At the DFT (r2SCAN) level, C1b MnPtSn shows a volume of the conventional unit cell of 239.5 Å³ and a number of formula units Z of 4.
According to DFT (r2SCAN), Na5Li2Hg (space group P4/mmm) has a volume of the conventional unit cell (8 atoms) of 235.0 Å³.
According to hybrid DFT (HSE06), MgRh3B (space group Amm2) has a volume of the conventional unit cell (Z = 2) of 130.4 Å³.
At the DFT (r2SCAN) level, CuInSeS (space group R3m) shows a volume of the conventional unit cell (hexagonal axes) of 276.1 Å³ and a number of atoms in the cell of 12.
At the SevenNet-l3i5 (machine-learned potential) level, Y2Fe2In (space group Cmmm) shows a volume of the conventional unit cell of 212.3 Å³ and a number of atoms in the cell of 10.
At the hybrid DFT (HSE06) level, SnMo3Se8 (space group R-3) shows a volume of the conventional unit cell (hexagonal axes) of 777.9 Å³ and a number of atoms in the cell of 36.
According to r²SCANh, CsGaP (space group Immm) has a volume of the conventional unit cell (Z = 4) of 397.1 Å³.
At the DFT (r2SCAN) level, BaAu2ZnIn (space group I-4m2) shows a volume of the conventional unit cell (10 atoms) of 246.9 Å³.
At the PET-OMat-S+D3(BJ) (machine-learned potential) level, Al3PAs2 (space group P63mc) shows a volume of the conventional unit cell (Z = 2) of 262.7 Å³.
According to DFT-PBEsol, MgHf4N5 (space group I4/m) has a volume of the conventional unit cell of 223.7 Å³, a number of atoms in the cell of 20 and a volume per atom of 11.19 Å³.
According to PET-OMAD-S (machine-learned potential), NaLaO2 (space group R-3m) has a volume of the conventional unit cell (hexagonal axes, Z = 3) of 183.1 Å³ and a volume per atom of 15.26 Å³.
According to HISS, CuCdAlTe3 (space group Cm) has a volume of the conventional unit cell (12 atoms) of 356.3 Å³.
According to RPBE+U, CdBeSSe (space group P3m1) has a volume of the conventional unit cell of 88.83 Å³ and a number of formula units Z of 1.
At the r²SCAN+rVV10 level, PrLuSe3 (space group Cmcm) shows a volume of the conventional unit cell of 519.8 Å³ and a number of atoms in the cell of 20.
According to revTPSS, Hf2ZrAl6 (space group P6/mmm) has a volume of the conventional unit cell of 157.0 Å³ and a number of formula units Z of 1.
According to DFT (r2SCAN), Yb2In (space group Pnma) has a volume of the conventional unit cell of 349.0 Å³, a number of atoms in the cell of 12 and a volume per atom of 29.08 Å³.